Simulation summary

r²SCAN gives monoclinic Zr8C3N2 (221) (space group C2/m, no. 12) (top layer Zr8C3N2, then Zr8C3N2) a work function φ of 3.42 eV.